Simulation summary

Q: What does PBEsol give for fcc cobalt?
A: The phonon-limited resistivity at 300 K is 2.1 μΩ cm.
Measurements on it find a resistivity of 4.7 μΩ cm (A1, 273 K).

Q: What does r²SCAN+U give for O3VZn in P-1, no. 2?
A: The nearest neighbours (V–O) is 1.76 Å.